Calculated properties

Crystal	Symmetry	Theory	Result
rhombohedral gallium aluminum phosphide GaAlP2	R3m	PET-OMat-S (machine-learned potential)	conventional cell volume (hexagonal axes, 12 atoms) 250.5 Å³
rhombohedral chromium tin carbide Cr2SnC	R3m	MACE-MPA-0 (machine-learned potential)	conventional cell volume (hexagonal axes) 155.8 Å³; number of atoms in the cell 12
Ti2Pd9Zn	P4/mmm	DFT (r2SCAN)	conventional cell volume (Z = 1) 176.5 Å³
monoclinic cesium actinium bismuth telluride Cs2AcBiTe4	P2/m	DFT (PBEsol)	conventional cell volume 338.1 Å³; number of formula units Z 1; volume per atom 42.26 Å³
cubic Ru-Al-Sn compound Ru4AlSn3	Im-3m	DFT (PBEsol)	conventional cell volume (16 atoms) 247.9 Å³; volume per atom 15.49 Å³
orthorhombic Cd(NO3)(OH)·H2O	Pbca	r2SCAN+rVV10	conventional cell volume 804.0 Å³; number of atoms in the cell 80; volume per atom 10.05 Å³
orthorhombic NaNd(CO3)2	Pmc21	DFT (r2SCAN)	conventional cell volume 230.0 Å³; number of atoms in the cell 20
Sr2HgAs2	Cmc21	SG4	conventional cell volume (20 atoms) 558.7 Å³; volume per atom 27.93 Å³
rhombohedral francium potassium gallium fluoride Fr2KGa3F12	R-3m	DFT (r2SCAN)	conventional cell volume (hexagonal axes) 896.9 Å³; number of formula units Z 3
orthorhombic calcium fluoride CaF2	Pnma	DFT (r2SCAN)	conventional cell volume 147.2 Å³; number of atoms in the cell 12
trigonal lead tin telluride PbSn2Te3	P-3m1	DFT (r2SCAN)	conventional cell volume 199.1 Å³; number of atoms in the cell 6
monoclinic tantalum vanadium oxide TaVO5	P21/m	DFT (PBE)	conventional cell volume 185.7 Å³; number of formula units Z 2; volume per atom 13.27 Å³
VNbC2	P4/mmm	DFT (PBE)	conventional cell volume (Z = 1) 41.06 Å³; volume per atom 10.27 Å³
orthorhombic samarium iridium silicide Sm3Ir4Si4	Immm	DFT (r2SCAN)	conventional cell volume (22 atoms) 409.0 Å³
SrCaPt2Zn	Imm2	DFT (r2SCAN)	conventional cell volume 221.4 Å³; number of atoms in the cell 10
trigonal Ni-Au-Co-In compound NiAuCo2In2	P3m1	BLYP	conventional cell volume (6 atoms) 96.29 Å³; volume per atom 16.05 Å³
orthorhombic LaReO2N	Pnma	DFT (r2SCAN)	conventional cell volume (Z = 4) 251.8 Å³; volume per atom 12.59 Å³
orthorhombic niobium cobalt germanide NbCoGe	Pnma	DFT (r2SCAN)	conventional cell volume 167.8 Å³; number of formula units Z 4
orthorhombic Zr-Rh-Pd-Ag compound ZrRhPdAg	Pmmm	OFR2	conventional cell volume 63.94 Å³; number of atoms in the cell 4
tetragonal Fe-Ag compound Fe8Ag	I4/mmm	EAM (force field)	conventional cell volume 221.8 Å³; number of atoms in the cell 18
trigonal Sc2PCl2	P-3m1	r2SCAN+rVV10	conventional cell volume (Z = 1) 105.9 Å³
rhombohedral Li3Al4AsS6	R3	DFT (r2SCAN)	conventional cell volume (hexagonal axes, Z = 3) 850.5 Å³
monoclinic In4Al2P3Sb2As	Cm	vdW-DF-cx	conventional cell volume (24 atoms) 659.2 Å³
orthorhombic Zn2GaO2N	Cmc21	r2SCAN+rVV10	conventional cell volume 278.4 Å³; number of atoms in the cell 24; volume per atom 11.60 Å³
BaAl2SnO6	P-3m1	SevenNet-0+D3(BJ) (machine-learned potential)	conventional cell volume (Z = 1) 129.7 Å³
trigonal CSi3	P3m1	DFT (LDA)	conventional cell volume 57.07 Å³; number of formula units Z 1; volume per atom 14.27 Å³
trigonal Ni-Ga-Sn compound Ni2Ga2Sn	P-3m1	DFT (LDA)	conventional cell volume 72.97 Å³; number of atoms in the cell 5
Ba12SrAg6	Im-3	DFT (r2SCAN)	conventional cell volume (38 atoms) 1835 Å³
orthorhombic Zr-Ga-Cd-In compound Zr5GaCdIn	Ima2	PET-OMat-S (machine-learned potential)	conventional cell volume 697.2 Å³; number of formula units Z 4; volume per atom 21.79 Å³
monoclinic Hf2CN	C2/m	DFT (PBEsol)	conventional cell volume 188.5 Å³; number of atoms in the cell 16
tetragonal Cs2SiCl2F4	I4/mmm	DFT (r2SCAN)	conventional cell volume (18 atoms) 404.3 Å³
orthorhombic Na5C4S2	Immm	DFT (r2SCAN)	conventional cell volume 1577 Å³; number of atoms in the cell 88